First-principles data

According to r2SCAN+U, Mn1 O24 P6 Ti5 (space group P1, no. 1) has an O 2p PDOS per atom integrated over occupied states of 5.0 and an occupied O 2p band center relative to the valence band maximum of -5.30 eV.
According to r2SCAN+rVV10, As1 Ba2 Te5 (space group Cm, no. 8) has a V/N of 36.5 A^3/atom.
At the DFT-r2SCAN level, Pd1 Sn3 (space group Cmce, no. 64) shows a density of states at the Fermi level of 0.38 per eV per atom.
According to r2SCAN+rVV10, C8H8N8S2Zn (space group P-1, no. 2) has a V/N of 11.7 A^3/atom.